Pd2PtSb (F-43m) by r2SCAN meta-GGA -> λ at the reflectance dip 400 nm, reflectivity at the bottom of the spectral dip 36 %
Zr4ZnGa (I422) by r2SCAN meta-GGA -> λ at the reflectance dip 620 nm, reflectivity at the bottom of the spectral dip 56 %